{"formula": "LiBa2ReN4", "sg": "P21/m", "case": "K on Ba's site, site 2e at 0.69 0.25 0.42", "xc": "r²SCAN with HSE06 band edges", "remark": "further charges may be stable", "acceptor level (-1/0) above Ev [eV]": 0.67, "acceptor level (-1/0) below Ec [eV]": 2.16}
{"formula": "tetragonal Ag5(PO4)Se", "sg": "P4/nmm", "case": "O-on-Se antisite defect (O_Se)", "xc": "r²SCAN with HSE06 band edges", "acceptor level (-1/0) above Ev [eV]": 1.22, "acceptor level (-1/0) below Ec [eV]": 0.13}
{"formula": "β-Ga2O3", "sg": "C2/m", "case": "pair made of a Li substitutional on Ga and a Li substitutional on Ga (Li_Ga–Li_Ga)", "xc": "r²SCAN", "remark": "Li_Ga–Li_Ga(-4) may not be converged", "transition level (-4/-3) above Ev [eV]": 2.09}
{"formula": "rock-salt MgO", "case": "pair made of a Na substitutional on Mg and a Ti substitutional on Mg (Na_Mg–Ti_Mg)", "xc": "HSE06", "donor level (0/+1) above Ev [eV]": 3.51, "donor level (0/+1) below Ec [eV]": 3.03, "acceptor level (-1/0) above Ev [eV]": 5.38, "acceptor level (-1/0) below Ec [eV]": 1.16}